Calculated properties

| Crystal | Space group | Theory | Result |
|---|---|---|---|
| TaNbTiVSe8 | P-1 | GGA-PBEsol | unit cell volume 245.8 Å³; number of atoms in the cell 12 |
| rhombohedral cerium molybdenum sulfide CeMo6S8 | R-3, rhombohedral | r2SCAN+rVV10 | unit cell volume (hexagonal axes) 822.6 Å³; number of formula units Z 3; volume per atom 18.28 Å³ |
| Mn2AsP | P-6m2 | r²SCAN | unit cell volume 62.40 Å³; number of atoms in the cell 4 |
| trigonal strontium tin telluride SrSn2Te3 | P-3m1, trigonal | r²SCAN | unit cell volume 206.8 Å³; number of formula units Z 1; volume per atom 34.47 Å³ |
| hexagonal Na-Mg compound NaMg5 | P6/mmm, hexagonal | r²SCAN | unit cell volume 161.5 Å³; number of atoms in the cell 6 |
| trigonal Re1 S2 Se2 Sn1 | P3m1, trigonal | LDA | unit cell volume (Z = 1) 120.9 Å³ |
| orthorhombic Fe1 La4 S10 Sb2 | Pbcm, orthorhombic | GGA-PBE | unit cell volume (68 atoms) 1540 Å³ |
| CsTmZnTe3 | Cmcm | AM05 | unit cell volume (24 atoms) 853.2 Å³ |
| monoclinic samarium iron molybdenum oxide Sm2FeMoO6 | P21/c, monoclinic | HSE06 | unit cell volume 241.6 Å³; number of formula units Z 2 |
| Sc3Ga | P63/mmc | r²SCAN | unit cell volume 168.6 Å³; number of formula units Z 2 |
| monoclinic calcium lanthanum aluminum oxide CaLaAl3O7 | P21, monoclinic | HSE06 | unit cell volume (24 atoms) 314.2 Å³; volume per atom 13.09 Å³ |
| PtBiSe | Pmn21 | GGA-PBEsol | unit cell volume (Z = 2) 139.8 Å³ |